{"compound": "Tm-124 (Ba2TmCu4O8)", "method": "r2SCAN", "hull distance [meV/atom]": 0.0, "total DOS at the Fermi energy [per eV per atom]": 0.15, "γ_bare [mJ/(mol K²)]": 5.2, "crystal density [g cm⁻³]": 6.88, "total mag. moment w/o 4f contribution [μB per formula unit]": 0.00}
{"compound": "cubic Y4RuCd", "space_group": "F-43m", "method": "r2SCAN", "hull distance [meV/atom]": 1, "cohesive energy of the solid [eV atom⁻¹]": 4.30, "total DOS at the Fermi energy [per eV per atom]": 0.85, "γ_bare [mJ/(mol K²)]": 12.00, "crystal density [g cm⁻³]": 5.98}
{"compound": "orthorhombic SrNiPtAl5", "space_group": "Imm2", "method": "r2SCAN", "hull distance [meV/atom]": 26, "cohesive energy of the solid [eV atom⁻¹]": 4.45, "total DOS at the Fermi energy [per eV per atom]": 0.29, "γ_bare [mJ/(mol K²)]": 5.52, "crystal density [g cm⁻³]": 5.43, "formation enthalpy with spin-orbit coupling [eV atom⁻¹]": -0.686}
{"compound": "Na4Zn2GeSi", "space_group": "Amm2", "method": "r2SCAN", "hull distance [meV/atom]": 0.0, "cohesive energy of the solid [eV atom⁻¹]": 2.12, "total DOS at the Fermi energy [per eV per atom]": 0.06, "γ_bare [mJ/(mol K²)]": 1.12, "crystal density [g cm⁻³]": 2.95}
{"compound": "monoclinic Sr3Pt2Ga4", "space_group": "C2/m", "method": "r2SCAN", "hull distance [meV/atom]": 44, "cohesive energy of the solid [eV atom⁻¹]": 3.89, "total DOS at the Fermi energy [per eV per atom]": 0.60, "γ_bare [mJ/(mol K²)]": 12.60, "crystal density [g cm⁻³]": 6.99, "formation enthalpy with spin-orbit coupling [eV atom⁻¹]": -0.754}
{"compound": "tetragonal YCuAuSi2", "space_group": "I-4m2", "method": "r2SCAN", "hull distance [meV/atom]": 0.0, "cohesive energy of the solid [eV atom⁻¹]": 4.78, "total DOS at the Fermi energy [per eV per atom]": 0.20, "γ_bare [mJ/(mol K²)]": 2.30, "crystal density [g cm⁻³]": 7.94, "formation enthalpy with spin-orbit coupling [eV atom⁻¹]": -0.642}
{"compound": "MnRu3", "space_group": "Pmmn", "method": "r2SCAN", "hull distance [meV/atom]": 49, "cohesive energy of the solid [eV atom⁻¹]": 5.54, "total DOS at the Fermi energy [per eV per atom]": 0.78, "γ_bare [mJ/(mol K²)]": 7.40, "crystal density [g cm⁻³]": 11.09}
{"compound": "hexagonal Ta4WS8", "space_group": "P63/mmc", "method": "r2SCAN", "hull distance [meV/atom]": 27, "cohesive energy of the solid [eV atom⁻¹]": 6.01, "total DOS at the Fermi energy [per eV per atom]": 0.07, "γ_bare [mJ/(mol K²)]": 1.9, "crystal density [g cm⁻³]": 8.23, "formation enthalpy with spin-orbit coupling [eV atom⁻¹]": -1.122}
{"compound": "Pt2S3", "space_group": "R-3m", "method": "r2SCAN+rVV10", "hull distance [meV/atom]": 77, "cohesive energy of the solid [eV atom⁻¹]": 4.69, "total DOS at the Fermi energy [per eV per atom]": 0.21, "γ_bare [mJ/(mol K²)]": 2.45, "crystal density [g cm⁻³]": 8.99, "formation enthalpy with spin-orbit coupling [eV atom⁻¹]": -0.396}
{"compound": "rhombohedral CaCu9In2", "space_group": "R-3m", "method": "r2SCAN", "hull distance [meV/atom]": 51, "cohesive energy of the solid [eV atom⁻¹]": 3.59, "total DOS at the Fermi energy [per eV per atom]": 0.30, "γ_bare [mJ/(mol K²)]": 8.5, "crystal density [g cm⁻³]": 7.99}
{"compound": "tetragonal Sr2CuIn8", "space_group": "P4/mmm", "method": "r2SCAN", "hull distance [meV/atom]": 79, "cohesive energy of the solid [eV atom⁻¹]": 2.72, "total DOS at the Fermi energy [per eV per atom]": 0.52, "γ_bare [mJ/(mol K²)]": 13.4, "crystal density [g cm⁻³]": 6.73}
{"compound": "tetragonal VNi14In", "space_group": "P4/mmm", "method": "r2SCAN", "hull distance [meV/atom]": 59, "cohesive energy of the solid [eV atom⁻¹]": 4.54, "total DOS at the Fermi energy [per eV per atom]": 1.04, "γ_bare [mJ/(mol K²)]": 39.2, "crystal density [g cm⁻³]": 9.18}
{"compound": "rhombohedral Mg2Rh3P", "space_group": "R-3m", "method": "r2SCAN", "hull distance [meV/atom]": 47, "cohesive energy of the solid [eV atom⁻¹]": 4.51, "total DOS at the Fermi energy [per eV per atom]": 0.52, "γ_bare [mJ/(mol K²)]": 7.38, "crystal density [g cm⁻³]": 7.19}
{"compound": "orthorhombic MgPdZn2Ga", "space_group": "Cmcm", "method": "r2SCAN", "hull distance [meV/atom]": 32, "cohesive energy of the solid [eV atom⁻¹]": 2.68, "total DOS at the Fermi energy [per eV per atom]": 0.23, "γ_bare [mJ/(mol K²)]": 2.70, "crystal density [g cm⁻³]": 6.87}
{"compound": "monoclinic Ti7Mn2", "space_group": "C2/m", "method": "r2SCAN", "hull distance [meV/atom]": 7, "cohesive energy of the solid [eV atom⁻¹]": 4.41, "total DOS at the Fermi energy [per eV per atom]": 0.88, "γ_bare [mJ/(mol K²)]": 18.63, "crystal density [g cm⁻³]": 5.33}
{"compound": "orthorhombic NiPd14Ga", "space_group": "Amm2", "method": "r2SCAN", "hull distance [meV/atom]": 36, "cohesive energy of the solid [eV atom⁻¹]": 4.16, "total DOS at the Fermi energy [per eV per atom]": 1.08, "γ_bare [mJ/(mol K²)]": 40.8, "crystal density [g cm⁻³]": 11.43}
{"compound": "orthorhombic Ca2NiGe3", "space_group": "Pmm2", "method": "r2SCAN", "hull distance [meV/atom]": 43, "cohesive energy of the solid [eV atom⁻¹]": 4.00, "total DOS at the Fermi energy [per eV per atom]": 0.38, "γ_bare [mJ/(mol K²)]": 5.34, "crystal density [g cm⁻³]": 4.65}
{"compound": "ZrPd2Al5", "space_group": "I4/mmm", "method": "r2SCAN", "hull distance [meV/atom]": 0.0, "cohesive energy of the solid [eV atom⁻¹]": 4.72, "total DOS at the Fermi energy [per eV per atom]": 0.18, "γ_bare [mJ/(mol K²)]": 3.44, "crystal density [g cm⁻³]": 5.78}
{"compound": "orthorhombic Y3Co2", "space_group": "Cmmm", "method": "r2SCAN", "hull distance [meV/atom]": 42, "cohesive energy of the solid [eV atom⁻¹]": 4.41, "total DOS at the Fermi energy [per eV per atom]": 0.46, "γ_bare [mJ/(mol K²)]": 5.40, "crystal density [g cm⁻³]": 5.44, "expt.": "Y3Co2 (Pnnm): density = 5.58 g/cm³ (single crystal, X-ray density, X-ray diffraction)"}
{"compound": "monoclinic Y3Ag2Al4", "space_group": "C2/m", "method": "r2SCAN", "hull distance [meV/atom]": 20, "cohesive energy of the solid [eV atom⁻¹]": 4.09, "total DOS at the Fermi energy [per eV per atom]": 0.49, "γ_bare [mJ/(mol K²)]": 10.44, "crystal density [g cm⁻³]": 5.06}
{"compound": "LaMnGe3", "space_group": "Cmmm", "method": "r2SCAN", "hull distance [meV/atom]": 102, "cohesive energy of the solid [eV atom⁻¹]": 4.21, "total DOS at the Fermi energy [per eV per atom]": 0.41, "γ_bare [mJ/(mol K²)]": 4.80, "crystal density [g cm⁻³]": 6.47}
{"compound": "V5Mo4Pd", "space_group": "P4/mmm", "method": "r2SCAN", "hull distance [meV/atom]": 34, "cohesive energy of the solid [eV atom⁻¹]": 5.12, "total DOS at the Fermi energy [per eV per atom]": 0.75, "γ_bare [mJ/(mol K²)]": 17.7, "crystal density [g cm⁻³]": 8.61}
{"compound": "orthorhombic La3Sb2O", "space_group": "Pnma", "method": "r2SCAN+rVV10", "hull distance [meV/atom]": 39, "cohesive energy of the solid [eV atom⁻¹]": 5.58, "total DOS at the Fermi energy [per eV per atom]": 0.61, "γ_bare [mJ/(mol K²)]": 8.58, "crystal density [g cm⁻³]": 6.34, "formation enthalpy with spin-orbit coupling [eV atom⁻¹]": -2.058}
{"compound": "UIr3", "space_group": "Pm-3m", "method": "r2SCAN", "hull distance [meV/atom]": 0.0, "cohesive energy of the solid [eV atom⁻¹]": 7.38, "total DOS at the Fermi energy [per eV per atom]": 0.97, "γ_bare [mJ/(mol K²)]": 9.12, "crystal density [g cm⁻³]": 20.68, "formation enthalpy with spin-orbit coupling [eV atom⁻¹]": -0.732, "expt.": "Sommerfeld coefficient = 19.52 mJ/(mol K²) (AuCu3 type, polycrystal, low-temperature specific heat)"}